Computed values

| Compound | Symmetry | Theory | Result |
|---|---|---|---|
| YPd2Al3 | P6/mmm | DFT-PBEsol | volume of the conventional unit cell 103.1 Å³; number of formula units Z 1 |
| TiClF | P63/mmc | MACE-MPA-0 (machine-learned potential) | volume of the conventional unit cell 144.0 Å³; number of atoms in the cell 6 |
| HfPt2Ag | I4/mmm | HSEsol | volume of the conventional unit cell 129.2 Å³; number of atoms in the cell 8 |
| Ta4WN5 | P-6m2 | SevenNet-l3i5 (machine-learned potential) | volume of the conventional unit cell 108.0 Å³; number of formula units Z 1 |